Simulation summary

compound, symmetry, functional, result
Ca3Pd7Zn2, R-3m, DFT (r2SCAN), energy above hull (E_hull) 0.0 meV/atom; E_coh per atom 3.85 eV atom⁻¹; density of states at the Fermi level 0.36 per eV per atom; bare Sommerfeld coefficient 10.1 mJ/(mol K²); ρ 7.57 g/cm3
CdHgO2, R-3m, DFT (PBEsol), S(298.15 K) 123.68 J/(mol K)
Hf2CuZn6, P-3m1, DFT (r2SCAN), energy above hull (E_hull) 61 meV/atom; E_coh per atom 3.00 eV atom⁻¹; density of states at the Fermi level 0.58 per eV per atom; bare Sommerfeld coefficient 12.33 mJ/(mol K²); ρ 9.76 g/cm3; SOC-corrected formation energy -0.174 eV atom⁻¹
ZrCuAu2Zn2, P-3m1, DFT (r2SCAN), energy above hull (E_hull) 59 meV/atom; E_coh per atom 3.55 eV atom⁻¹; density of states at the Fermi level 0.57 per eV per atom; bare Sommerfeld coefficient 8.10 mJ/(mol K²); ρ 11.46 g/cm3; SOC-corrected formation energy -0.345 eV atom⁻¹
Mn4As3, C2/m, DFT (r2SCAN), energy above hull (E_hull) 23 meV/atom; E_coh per atom 3.49 eV atom⁻¹; density of states at the Fermi level 0.28 per eV per atom; bare Sommerfeld coefficient 4.55 mJ/(mol K²); ρ 6.16 g/cm3
Co3Bi2S2, C2/m, r²SCAN+rVV10, energy above hull (E_hull) 108 meV/atom; E_coh per atom 3.92 eV atom⁻¹; density of states at the Fermi level 0.31 per eV per atom; bare Sommerfeld coefficient 5.11 mJ/(mol K²); ρ 8.84 g/cm3; SOC-corrected formation energy -0.135 eV atom⁻¹
Y8BTe4Se3, R-3m, r²SCAN+rVV10, energy above hull (E_hull) 5 meV/atom; E_coh per atom 5.37 eV atom⁻¹; density of states at the Fermi level 0.34 per eV per atom; bare Sommerfeld coefficient 12.6 mJ/(mol K²); ρ 5.90 g/cm3; SOC-corrected formation energy -1.669 eV atom⁻¹
Ca2CuAuO4, P4/mmm, PBEsol+DMFT, electronic specific-heat coefficient γ 3.640 mJ/(mol K²)